## Si$_{7}$C (I$\bar{4}$2m), (100) surface plane, 12.9 Å thick
TASK results
surface ionization energy: 4.7 eV

## Ag$_{2}$CdTiSe$_{2}$Te$_{2}$ (Fmm2)
PET-OMAD-S (machine-learned potential) results
atomic volume: 28 Å³/atom